First-principles data

Crystal	Symmetry	System	Method	Result
monoclinic SmZrF₇	P2₁/c, No. 14	temperature: 300 K	DFT-r2SCAN	median mean free path of heat-carrying phonons 17 nm; median v_g (heat carriers) 2.7 km/s; median lifetime of the phonons responsible for heat conduction 6.5 ps
orthorhombic ZrNbAs	Pnma, No. 62	-	DFT-r2SCAN	ρ 7.85 g/cc; energy relative to the most stable decomposition products -97 meV per atom; cohesive energy 5.99 eV atom⁻¹; D(E_F) 0.46 per eV per atom